* rutile ZnF2 (P42/mnm), interstitial Zn, in the growth that favours it most: r2SCAN with HSE06 band edges formation energy with Fermi level at valence band top (charge +2) -6.61 eV, formation energy with Fermi level at valence band top (charge 0) 3.45 eV
* C₆H₆CuN₈O₄ (P2₁/c): r2SCAN+rVV10 nearest neighbours (C–H) 1.09 Å, nearest neighbours (C–O) 1.23 Å, nearest neighbours (N–N) 1.29 Å, nearest neighbours (C–N) 1.32 Å, nearest neighbours (Cu–O) 1.94 Å
* CuLaO₃ (Pm3̄m): r2SCAN energy above hull 18 meV/atom, cohesive energy 5.52 eV/atom, density 7.34 g/cm³
* caesium peroxide (Immm), H interstitial: the study of a defect (r2SCAN+rVV10, against HSE06's band edges) defect's formation energy in mid-gap, under the growth that favours it 0.29 eV, formation energy of interstitial H⁺ at the valence-band top 0.39 eV